Computed values

1. SrCu4Sn2 (I4/mcm): DFT-r2SCAN formation energy -0.23 eV per atom
2. Sn3Pt2NiYGd2 (Amm2): DFT-r2SCAN resistivity times mean free path along worst axis 60.9 ×10⁻¹⁶ Ω m²
3. Ce2CsSe5 (Cmcm): r2SCAN+rVV10 states at the Fermi level 1.01 per eV per atom
4. vertical BiITe/MoxW1−xTe2 (x = 0.75) heterostructure of monolayers: HSE06 with r2SCAN's spin-orbit shift theoretical lower sheet's gap 1.33 eV, theoretical upper sheet's gap 1.17 eV
5. Pt3Ag3Te8 (R-3m): r2SCAN+rVV10 interband ε2 (3 eV) 9.3, interband ε2 (5 eV) 9.2
6. spinel Rh2MnO4: r2SCAN+U elastic constant (C11) 242 GPa, elastic constant (C12) 163 GPa, elastic constant (C44) 59.8 GPa
7. Sr7GeN6 (Pbcn), Ge interstitial, Δμ from equilibrium with the host's decomposition products: r2SCAN with HSE06 band edges formation energy with Fermi level in mid gap 2.60 eV
8. BaCaPuO6 (P-31c): r2SCAN shifted to the HSE06 gap + SOC theoretical onset above band gap 0.00 eV, onset of direct absorption at 10 per μm 3.72 eV, direct absorption at 589 nm 0.00 per μm, efficiency of an ideal solar cell 0.5 μm thick by direct absorption 18.2 %
9. AgSb2F12 (P-1): r2SCAN+rVV10 effective density of valence states at 300 K 1.4e+21 per cm³, distance to the next valence band of its spin 0.25 eV
10. Cu4HfSi2 (P42/mnm): the Boltzmann equation for a metal (on r2SCAN's electron-phonon coupling, with PBEsol's spin-orbit correction) mean free path of electrons at 300 K 8.7 nm, phonon-limited resistivity at 300 K 20.70 μΩ cm, resistivity at 300 K of a square wire 8 nm wide in r2SCAN, with any correction for spin-orbit coupling 34.1 μΩ cm, Drude lifetime of the electrons at 300 K in r2SCAN, with any correction for spin-orbit coupling 13.4 fs, ratio of the highest to the lowest resistivity by direction in r2SCAN, with any correction for spin-orbit coupling 1.14, phonon-limited resistivity at 300 K along the best direction in r2SCAN, with any correction for spin-orbit coupling 19.05 μΩ cm
11. Ga3Cu3S3Te2Se (P31m): rVV10 shear modulus (Hill average) 14.43 GPa, Young's modulus (Hill average) 37.42 GPa, elastic constant C11 86.64 GPa, elastic constant C12 32.83 GPa, elastic constant C13 12.13 GPa, elastic constant C33 31.64 GPa
12. Ti2BaF10 (C2/c), Ba interstitial: DFT-HSE06 (remark: further charges may be stable) transition level above valence band (+2/+1) 4.62 eV, transition level below conduction band (+2/+1) 1.58 eV